DFT results

Formula  Space group  Case  Functional  Remark  Result  lab value
Nb$_{2}$CeRb$_{3}$O$_{8}$  P$\bar{3}$m1, no. 164  -  r²SCAN+U  -  field gradient Vzz (Nb) -4.23 ×10²¹ V/m²; field gradient's asymmetry (Nb) 0.00; quadrupole coupling size (Nb) 32.7 MHz; highest NQR line (Nb) 5.45 MHz  -
ScLiK$_{2}$Br$_{6}$  P4/mbm, no. 127  -  hybrid DFT (HSE06)  doubtful: it includes the strain energy of another functional's geometry  energy relative to the I4/m order 49.22 meV/atom  -
BiZn$_{12}$  I4/mmm, no. 139  -  DFT (r2SCAN)  -  states at the Fermi level per eV per atom of its element (Zn 3d) 0.008; states at the Fermi level per eV per atom of its element (Bi 6s) 0.002; states at the Fermi level per eV per atom of its element (Bi 6p) 0.43  -
AgPdHf  C2/m, no. 12  -  DFT (r2SCAN)  -  states at Fermi level with spin-orbit coupling 0.33 per eV per atom  -
τ-boride AlNi$_{20}$B$_{14}$  -  (110) surface, top layer Ni$_{6}$AlB$_{6}$, then 2 B  DFT (r2SCAN)  -  work function 4.74 eV  -
GeNbP$_{3}$O$_{12}$  R3c, no. 161  -  DFT (r2SCAN)  -  electron mass (in the ab plane) 3.2 m_e; electron mass (along c) 2.8 m_e  -
Sr11Re4O24  I41/a  -  DFT (r2SCAN)  -  net magnetic moment 0.05 μB per atom  -
YMg14Al  Amm2  -  DFT (r2SCAN)  -  reflectance (450 nm) 82 %; reflectance (550 nm) 82 %; reflectance (633 nm) 83 %; reflectance (650 nm) 83 %  -
GaMg$_{2}$  P$\bar{6}$2m, no. 189  -  DFT (r2SCAN)  -  density 3.337 g/cm³; mean distance to the nearest neighbour 2.824 Å; lattice constant a 7.678 Å; lattice constant c 3.460 Å; mean distance from the Ga site to its 9 nearest neighbours 2.870 Å  GaMg2 (P-62c): density = 3.25 g/cm³ (single crystal, X-ray density)
SnSe$_{2}$  R$\bar{3}$m, no. 166  holes  r²SCAN + spin-orbit coupling  The undoped crystal's own electrons and holes change the coefficient by 10 μV/K or more up to 10¹⁹ per cm³ at 600 K and up to 10²⁰ at 900 K, and the second set's often at heavier doping and lower temperature too. Those values, of which some even have their sign reversed, hang on the gap, and on giving electrons and holes the same relaxation time. r2SCAN usually makes a gap too narrow. HSE06 gives these bands a gap of 0.95 eV  Seebeck coefficient at 300 K (doping 1e+18 per cm³) 717 μV/K; Seebeck coefficient at 300 K (doping 1e+19 per cm³) 519 μV/K; Seebeck coefficient at 300 K (doping 1e+20 per cm³) 324 μV/K; Seebeck coefficient at 300 K (doping 1e+21 per cm³) 144 μV/K  -
MgHf3Zr4N8  R-3m  -  DFT (r2SCAN)  -  mean Bader basin volume (Mg) 4.7 Å³; mean Bader basin volume (Hf) 10.8 Å³; mean Bader basin volume (Zr) 11.6 Å³; mean Bader basin volume (N) 13.0 Å³  -
InNaK$_{2}$Br$_{4}$  P2/m, no. 10  -  r²SCAN+rVV10  -  nearest neighbours (Na–Br) 3.06 Å; nearest neighbours (K–Br) 3.19 Å; nearest neighbours (In–Br) 3.24 Å  -
RhRuTaMg  F$\bar{4}$3m, no. 216  -  DFT (r2SCAN)  -  electron phonon coupling lambda 0.04; three lowest branches share of lambda 28 %; superconducting temperature 0.00 K; superconducting temperature anisotropic 0.00 K; Sommerfeld coefficient with phonon enhancement 0.75 mJ/(K² mol of formula units); states of both spins at Fermi level 0.08 per eV per atom  -
La2Cu3Au2  C2/m  -  DFT (r2SCAN)  -  shear modulus 25.0 GPa; Young's modulus 67.8 GPa; Poisson ratio 0.36; density 9.61 g/cm³; hydrostatic bulk modulus 77.7 GPa; universal anisotropy index 0.62  -
tetragonal Fe$_{2}$B  I4/mcm, no. 140  -  DFT (r2SCAN)  -  density 7.41 g/cm³  density = 7.336 g/cm³ (X-ray)
wurtzite AlN  P63mc  Ca on Al's site next to interstitial H  PBE0  -  binding energy (positive if they attract) (Ca_Al(0) + H_i(+1) → Ca_Al–H_i(+1)) 1.10 eV; binding energy (positive if they attract) (Ca_Al(-1) + H_i(+1) → Ca_Al–H_i(0)) 1.63 eV; binding energy (positive if they attract) (Ca_Al(-1) + H_i(-1) → Ca_Al–H_i(-2)) -0.25 eV  -